Computed values

Crystal	Symmetry	Method	Remark	Result	expt.
Ba2AgAl	R3m	r²SCAN+rVV10	-	mass density 4.17 g/cm3	-
PbAl2ZrO6	Amm2, No. 38	HSE06	-	mass density 6.638 g/cm3; average nearest-neighbour interatomic distance 1.905 angstrom; a-axis lattice constant 3.398 angstrom; unit-cell parameter b 7.389 angstrom; cell length c 8.936 angstrom; average Zr-site bond length (8 nearest neighbors) 2.258 angstrom	-
K4CaUSi4O14	P-4n2, No. 118	r2SCAN	-	mass density 3.48 g/cm3	-
an amorphous solid of 75.0% PbO, 25.0% Ga2O3 by moles	-	r²SCAN+rVV10	a learned potential made the glass	ρ 7.23 g/cm3	-
TiV2C3	C2/m	r2SCAN	-	mass density 5.55 g/cm3; energy above the convex hull of competing phases 44 meV per atom; cohesive energy 6.83 eV per atom; density of states at the Fermi energy 0.46 per eV per atom	-
K3AsSe3	P2_13, No. 198	r²SCAN+rVV10	-	mass density 3.19 g/cm3; energy above the convex hull of competing phases -49 meV per atom; cohesive energy 3.06 eV per atom	-
Hg2Ge2AsP3	C2, No. 5	r2SCAN	-	mass density 6.42 g/cm3; energy above the convex hull of competing phases 22 meV per atom; cohesive energy 2.72 eV per atom	-
CoIn2	I4/mcm, No. 140	PBEsol	-	mass density 8.748 g/cm3; average nearest-neighbour interatomic distance 2.649 angstrom; a-axis lattice constant 6.230 angstrom; cell length c 5.645 angstrom; mean separation ⟨d⟩ between indium and its 15 closest neighbors 3.192 angstrom	CoIn2 (CuMg2 type, Fddd): density 8.68 g/cm³
amorphous In–Si–Te (13 at.% In, 20 at.% Si and 67 at.% Te)	-	r²SCAN+rVV10	a learned potential made the glass	ρ 4.92 g/cm3	-
VSb3S6	P2_1/m, No. 11	r²SCAN+rVV10	-	mass density 4.21 g/cm3; energy above the convex hull of competing phases 39 meV per atom; cohesive energy 3.70 eV per atom	-
La2BC	C2/m, No. 12	r2SCAN	-	mass density 5.16 g/cm3; energy above the convex hull of competing phases -41 meV per atom; cohesive energy 5.82 eV per atom; density of states at the Fermi energy 0.67 per eV per atom	-
Na9Cr5O10	P-3m1, No. 164	r2SCAN	-	mass density 3.38 g/cm3; energy above the convex hull of competing phases 70 meV per atom; cohesive energy 4.15 eV per atom; density of states at the Fermi energy 0.06 per eV per atom	-
YSc4Mg5	P4/mmm, No. 123	r2SCAN	-	mass density 2.68 g/cm3	-
CdMnAl4S8	P-4, No. 81	r²SCAN+rVV10	-	mass density 2.88 g/cm3; energy above the convex hull of competing phases 12 meV per atom; cohesive energy 4.36 eV per atom	-
SnGeS4	I-4, No. 82	r2SCAN	-	mass density 3.335 g/cm3; average nearest-neighbour interatomic distance 2.254 angstrom; mean separation ⟨d⟩ between germanium and its 4 closest neighbors 2.222 angstrom; mean separation ⟨d⟩ between tin and its 4 closest neighbors 2.419 angstrom	-
Hf4Ag3PdCu4	Amm2	r2SCAN	-	mass density 11.75 g/cm3; average nearest-neighbour interatomic distance 2.750 angstrom	-